| compound | case | method | lowest energy found relative to the nearest pair (charge -2, 4.5 Å apart) [eV] |
|---|---|---|---|
| alpha-GaN | silicon-vacancy pair (Si_Ga–V_Ga) | r²SCAN | 0.57 |